r2SCAN meta-GGA predicts that WMn$_2$Co$_4$Ge in P4/mmm, #123 has a cell volume V (8 atoms) of 97.76 Å³.

DFT-LDA gives La3Si2 in P4/mbm a cell volume V of 261.1 Å³ and a number of formula units Z of 2.

r2SCAN meta-GGA gives FrYV2O7 in R3m a cell volume V (hexagonal axes, Z = 3) of 662.6 Å³.

r²SCAN+U gives SrMn5O6 in P31m a cell volume V of 172.1 Å³, a number of formula units Z of 1 and a volume per atom of 14.34 Å³.